At the DFT-PBEsol level, ScAl2B6 (space group P6/mmm) (wavelength: 555, thickness: 10) shows a yellowness b* of 1, a chroma C* of 10, a share of sunlight that a flat surface absorbs of 45 %, a transmittance of daylight through a film 10 nm thick of 52 %, a width of the hyperbolic range of photon energy of 0.00 eV and a contrast of the reflectance between polarisations at 555 nm of 16 points.